Task: estimate the r²SCAN+rVV10 result for Fm3̄m Ir₂P(100)/F4̄3m ZnTe(100).
Answer: shortest distance across 2.52 Å and interface dipole -0.80 eV

Q: What does r²SCAN+rVV10 give for C2/m As2Te3(100) on Cm B4C(010)?
A: The shortest distance across is 2.04 Å.

Q: What does r²SCAN+rVV10 give for Pnma GeSe(100) on P3121 GeO2(10-11)?
A: The shortest distance across is 1.81 Å.

Q: What does r²SCAN+rVV10 give for P4/mbm Hf3Si2(100) on P63mc CdS(11-20)?
A: The shortest distance across is 2.50 Å and the interface dipole is -0.94 eV.

Task: estimate the r²SCAN+rVV10 result for I4₁md NbP(001)/F4̄3m BN(110).
Answer: shortest distance across 2.14 Å

Task: estimate the r²SCAN+rVV10 result for Fd3̄m MgAl₂O₄(100)/Pm3̄m SrTiO₃(100), fit 2.
Answer: shortest distance across 1.87 Å

Q: What does r²SCAN+rVV10 give for Pnma BaCO₃(101)/R3̄c LaAlO₃(011̄2), fit 3?
A: The shortest distance across is 2.51 Å.

Q: What does r²SCAN+rVV10 give for Fm-3m Rh(111) on P-4m2 InGaP2(100) [zincblende (110)]?
A: The shortest distance across is 2.19 Å and the interface dipole is 0.839 eV.